DFT results

NaInSe2 in R-3m, #166 by derived from perturbation theory for the dielectric response (r2SCAN) → largest principal refractive index 2.67, mean Born dynamical charge on In 3.36 e